First-principles data

We ran DFT (r2SCAN) on RhMnAs [No. 189] and found that its isochoric heat capacity (50 K) is 22.8 J/(mol K), its isochoric heat capacity (100 K) is 49.5 J/(mol K), its isochoric heat capacity (200 K) is 66.6 J/(mol K), its isochoric heat capacity (298 K) is 70.8 J/(mol K), its isochoric heat capacity (600 K) is 73.8 J/(mol K) and its isochoric heat capacity (1000 K) is 74.4 J/(mol K). We ran r²SCAN+rVV10 on CdMg2TeSe2 [No. 36] and found that its isochoric heat capacity (50 K) is 55.2 J/(mol K), its isochoric heat capacity (100 K) is 97.2 J/(mol K), its isochoric heat capacity (200 K) is 130.8 J/(mol K), its isochoric heat capacity (298 K) is 140.4 J/(mol K), its isochoric heat capacity (600 K) is 147.0 J/(mol K) and its isochoric heat capacity (1000 K) is 148.8 J/(mol K).